Computed values

Calculations on orthorhombic SiGe [Imm2] with GFN1-xTB (tight binding) yield a unit cell volume of 277.8 Å³ and a number of atoms in the cell of 12.